Simulation summary

crystal; symmetry; functional; result
Y2Pd2Pb; P4/mbm; r²SCAN; "cell volume (10 atoms) 224.3 Å³; volume per atom 22.43 Å³"
MoPt; P4/mmm; GGA-PBEsol; unit-cell volume (2 atoms) 29.80 Å³
tin monocarbide; Cm; GGA-PBEsol; unit cell volume (12 atoms) 195.0 Å³
As4Te3; R-3m; LDA; volume of the unit cell (hexagonal axes, Z = 3) 528.4 Å³